First-principles data

| Formula | Space group | Case | Functional | Result |
|---|---|---|---|---|
| MgZnO2 | Pmc21 | neutral Mg vacancy, Mg-rich | r2SCAN | formation energy of the unrelaxed defect 9.53 eV; change in total magnetic moment 2 μB |
| Y5Ge2O12 | C2/m | neutral vacancy on the Y sublattice (V_{Y}), under Y-rich conditions, 4i site with fractional coordinates 0.31, 0, 0.66 | r2SCAN | formation energy of the unrelaxed defect 15.53 eV |
| perovskite calcium ferrate(IV) | Pnma | neutral vacancy on the O sublattice (V_{O}), lattice site 8d, (x, y, z) = (0.21, 0.54, 0.71), μ_O at the O-rich limit | r2SCAN+U | formation energy of the unrelaxed defect 2.53 eV; change in total magnetic moment 2 μB |
| Sr3(BO3)2 (strontium orthoborate) | R-3c | neutral vacancy on the Sr sublattice (V_{Sr}), μ_Sr at the Sr-rich limit | r2SCAN | formation energy of the unrelaxed defect 10.63 eV; change in total magnetic moment 2 μB |
| Sr3ScRhO6 | R-3c | neutral vacancy on the O sublattice (V_{O}), μ_O at the O-rich limit | r2SCAN | formation energy of the unrelaxed defect 5.39 eV; change in total magnetic moment 0.0 μB |
| Rh2Al5 | P6_3/mmc | neutral vacancy on the Rh sublattice (V_{Rh}), 2c position, (x, y, z) = (1/3, 2/3, 0.25), rhodium-rich regime | r2SCAN | formation energy of the unrelaxed defect 3.58 eV; change in total magnetic moment 0.0 μB |
| V5Mo4Mn | P4/mmm | neutral vacancy on the Mn sublattice (v_{Mn}), μ_Mn at the Mn-rich limit | r2SCAN | formation energy of the unrelaxed defect 3.18 eV; change in total magnetic moment -2 μB |
| Sm4N2S3 | C2/m | neutral vacancy on the Sm sublattice (V_{Sm}), under Sm-rich conditions, 4i site with fractional coordinates 0.44, 0, 0.14 | r2SCAN | formation energy of the unrelaxed defect 9.68 eV; change in total magnetization ΔM (4f moments not counted) 1 μB |
| AgMn2InTe4 | I-42m | neutral vacancy on the In sublattice (V_{In}), μ_In at the In-rich limit | r2SCAN+rVV10 | formation energy of the unrelaxed defect 3.76 eV; change in total magnetic moment 2.9 μB |
| C40 vanadium disilicide | P6_222 | neutral vacancy on the vanadium sublattice (v_{V}), μ_V at the V-rich limit | r2SCAN | formation energy of the unrelaxed defect 3.59 eV |
| Te2SO7 | Pmn2_1 | neutral vacancy on the S sublattice (V_{S}), μ_S at the S-rich limit | r2SCAN+rVV10 | formation energy of the unrelaxed defect 14.63 eV; change in total magnetic moment 2 μB |
| Ca2HfO4 | Pbam | neutral vacancy on the Ca sublattice (V_{Ca}), μ_Ca at the Ca-rich limit | r2SCAN | formation energy of the unrelaxed defect 10.91 eV |